Simulation summary

In$_{4}$PAsSb$_{2}$ in Amm2; PBEsol+D3; unit cell volume: 488.2 Å³; number of formula units Z: 2
GaLiNa$_{2}$F$_{6}$ in P2$_{1}$/c; r2SCAN; unit cell volume: 216.8 Å³; number of atoms in the cell: 20
TiSnPb$_{2}$O$_{6}$ in Amm2; WC; unit cell volume (20 atoms): 265.6 Å³; volume per atom: 13.28 Å³
GaCd$_{2}$Er in Cmcm; r2SCAN; unit cell volume (Z = 4): 345.1 Å³
MoReNb$_{4}$ in P2/m; PBEsol; unit cell volume: 99.10 Å³; number of atoms in the cell: 6
Zn$_{3}$Cd$_{3}$S$_{2}$Te$_{4}$ in Cm; HSE06; unit cell volume: 689.9 Å³; number of atoms in the cell: 24
ordered CdSe$_{0.5}$Te$_{0.5}$ in P-4m2; BLYP; unit cell volume (4 atoms): 140.1 Å³
In$_{2}$Ba$_{3}$O$_{6}$ in I4/mmm; r2SCAN; unit cell volume: 383.2 Å³; number of formula units Z: 2; volume per atom: 17.42 Å³
Sn$_{8}$Si$_{7}$C in R3m; PBEsol; unit cell volume (hexagonal axes): 1225 Å³; number of atoms in the cell: 48
Cu$_{7}$TlO$_{4}$ in C2/m; r2SCAN; unit cell volume (Z = 2): 346.1 Å³
Al$_{6}$MoNb in P4/mmm; r2SCAN; unit cell volume: 122.5 Å³; number of atoms in the cell: 8
sulvanite-type Cu$_{3}$NbTe$_{4}$; r2SCAN; unit cell volume (8 atoms): 212.0 Å³
Cu$_{2}$LuO$_{4}$ in I4$_{1}$/a; r2SCAN; unit cell volume (28 atoms): 294.3 Å³
NiPdSi in F-43m; LDA; unit cell volume: 164.8 Å³; number of atoms in the cell: 12; volume per atom: 13.74 Å³
alpha-GeS in Pnma; LDA; unit cell volume (8 atoms): 152.9 Å³
monoclinic dicopper tin trisulfide; PBEsol; unit cell volume: 469.4 Å³; number of formula units Z: 4; volume per atom: 19.56 Å³